DFT results

- Ag6O6Te (space group R-3, No. 148): evGW0@PBEsol calculated band gap 1.2 eV
- Ag2CO3 (space group P21/m), at 4 GPa: HSE calculated band gap 1.9 eV; vs expt.: Ag2CO3 (monoclinic, P21/m) at ambient pressure: band gap = 2.5 eV
- Ca2O6TaW (space group R3, No. 146): HSE calculated band gap 1.9 eV
- Na2Pb3Te6U (space group C2/m, No. 12): HSE calculated band gap 1.4 eV
- Li3PuTe6Y2 (space group C2/m, No. 12): r2SCAN+rVV10 calculated band gap 0.8 eV
- Mg2Pd5Si2Sn (space group P4/mbm, No. 127): HSE calculated band gap 0.0 eV
- GeTaV (space group Imma, No. 74): r²SCAN calculated band gap 0.0 eV
- KBa7In4Nb4O24 (space group P-43m): r²SCAN calculated band gap 0.0 eV
- BrDyH2 (space group R-3m, No. 166): r2SCAN+rVV10 (remark: 4f levels left out) calculated band gap 2.0 eV
- Nb3Zr5 (space group P4/mmm, No. 123): HSE calculated band gap 0.0 eV
- Ca2VH6 (space group Fm-3m): HSE calculated band gap 3.0 eV
- Cl6Cs2IrLi (space group Fm-3m, No. 225): HSE12s calculated band gap 3.3 eV